{"formula": "Ba3FeNb2O9", "sg": "C2/m", "xc": "r2SCAN+U", "energy above hull [meV/atom]": 0.0, "density [g/cm³]": 6.37}
{"formula": "BiO6RuTi", "sg": "P312", "xc": "r2SCAN meta-GGA", "energy above hull [meV/atom]": 0.0, "cohesive energy [eV/atom]": 5.27, "density [g/cm³]": 6.63, "formation energy with spin-orbit coupling [eV/atom]": -1.848}
{"formula": "Cl4EuFr2", "sg": "I4/mmm", "xc": "r2SCAN+rVV10", "energy above hull [meV/atom]": 17, "density [g/cm³]": 4.54, "formation energy with spin-orbit coupling [eV/atom]": -2.495}
{"formula": "Fe3Ge2O8", "sg": "P21/c", "xc": "r2SCAN+U", "energy above hull [meV/atom]": 14, "density [g/cm³]": 5.03}
{"formula": "RbKCeBr6", "sg": "P-31c", "xc": "r2SCAN+rVV10", "energy above hull [meV/atom]": 48, "cohesive energy [eV/atom]": 3.53, "density [g/cm³]": 3.41}
{"formula": "H2Mn2O5S", "sg": "Pnma", "xc": "r2SCAN+U", "energy above hull [meV/atom]": 52, "density [g/cm³]": 3.40}
{"formula": "Ca2Na2NpO6", "sg": "C2/m", "xc": "r2SCAN+U", "energy above hull [meV/atom]": 57, "density [g/cm³]": 4.65}
{"formula": "BiCa2MnO6", "sg": "P21/m", "xc": "r2SCAN+U", "energy above hull [meV/atom]": 87, "density [g/cm³]": 5.85, "formation energy with spin-orbit coupling [eV/atom]": -2.200}
{"formula": "MoO6Sr2V", "sg": "Fmm2", "xc": "r2SCAN+U", "energy above hull [meV/atom]": 16, "density [g/cm³]": 5.68}
{"formula": "Br16Ge5Pb3", "sg": "Cm", "xc": "r2SCAN+rVV10", "energy above hull [meV/atom]": 38, "cohesive energy [eV/atom]": 2.93, "density [g/cm³]": 4.76, "formation energy with spin-orbit coupling [eV/atom]": -0.673}
{"formula": "LiO6UV", "sg": "P-1", "xc": "r2SCAN meta-GGA", "energy above hull [meV/atom]": 0.0, "cohesive energy [eV/atom]": 6.06, "density [g/cm³]": 4.51, "formation energy with spin-orbit coupling [eV/atom]": -2.884}
{"formula": "AlLa2N3", "sg": "C2/c", "xc": "r2SCAN meta-GGA", "energy above hull [meV/atom]": 0.0, "cohesive energy [eV/atom]": 5.89, "density [g/cm³]": 6.26}
{"formula": "Br2Cl4TeTl2", "sg": "I4/m", "xc": "r2SCAN+rVV10", "energy above hull [meV/atom]": 0.0, "cohesive energy [eV/atom]": 2.63, "density [g/cm³]": 5.26, "formation energy with spin-orbit coupling [eV/atom]": -0.870}
{"formula": "Cm2Ti2O5S2", "sg": "I4/mmm", "xc": "r2SCAN meta-GGA", "energy above hull [meV/atom]": 0.0, "cohesive energy [eV/atom]": 6.47, "density [g/cm³]": 7.19, "net moment [μB per formula unit]": 0.00, "formation energy with spin-orbit coupling [eV/atom]": -3.092}
{"formula": "AlO6TbTe", "sg": "P312", "xc": "r2SCAN meta-GGA", "remark": "4f levels left out", "energy above hull [meV/atom]": 0.0, "density [g/cm³]": 6.32, "formation energy with spin-orbit coupling [eV/atom]": -2.588}
{"formula": "Br2ORb4", "sg": "I4/mmm", "xc": "r2SCAN+rVV10", "energy above hull [meV/atom]": 17, "cohesive energy [eV/atom]": 2.92, "density [g/cm³]": 3.47}